- NaMg2(SeO3)2(OH) in Pnma: r²SCAN ion-clamped dielectric constant 2.78, ionic contribution to the dielectric constant 3.10, n 1.67, birefringence 0.058, reflectivity below the band gap 0.063, optical polarizability 14.7 Å³ per formula unit
- Al8N7As in Fmm2: GGA-PBEsol (remark: doubtful) harmonic mean of the directional hole effective masses 0.652 m₀
- Cs2CoO3 in Cmce, No. 64: r2SCAN+U square root of the a-axis mean-square displacement of O at 298 K 0.124 Å, b-axis RMS displacement of O at 298 K 0.143 Å, root mean square atomic displacement (O, ∥ c, 298 K) 0.130 Å
- Ni2GeO4 in Fd-3m, No. 227: r2SCAN+U, with HSE06's ε∞ max. Gamma-point phonon frequency (incl. LO/TO splitting) 768 cm^-1